We ran HSE06 on BiLa3Te2 in P-3m1 and found that its calculated band gap is 0.00 eV.